Calculated properties

VCrGe (Pnma) / r²SCAN / Cr–Ge nearest-neighbor distance 2.52 Å / V–Ge nearest-neighbor distance 2.66 Å
Y6NpO12 (R-3) / r2SCAN+U / neptunium site moment 1.06 μB
V2CSn (R-3m) / r²SCAN / cell volume per atom 13.7 Å³ per atom
monoclinic zinc diarsenide (010)/tetragonal neodymium oxytelluride (103) interface / r2SCAN+rVV10 with HSE06 band edges (remark: 4f levels left out) / valence band offset ΔEv (positive if lower in Nd2O2Te) -0.35 eV / conduction band offset ΔEc (positive if lower in Nd2O2Te) -1.65 eV
dinickel phosphide on diamond(111) / r²SCAN / specific interface energy γi 2.55 J/m^2
Ba4Pt (Pm-3m), +1.5% biaxial strain in the (001) plane, other dimensions held / optB88-vdW / DOS near EF (about ±0.2 eV) 0.790 states/eV per atom
SnZrSb (Fddd) / r²SCAN / ρλ figure of merit along the worst transport axis 36.6 ×10⁻¹⁶ Ω m²
Ga3AuCu4Y2 (P-4m2) / r²SCAN / Y 4d electron count per atom (filled states) 2.1 / centre of gravity of the occupied Y 4d states with respect to the Fermi energy -2.39 eV / Cu 3d electron count per atom (filled states) 9.7 / centre of gravity of the occupied Cu 3d states with respect to the Fermi energy -3.27 eV / Au 5d electron count per atom (filled states) 9.6 / centre of gravity of the occupied Au 5d states with respect to the Fermi energy -5.06 eV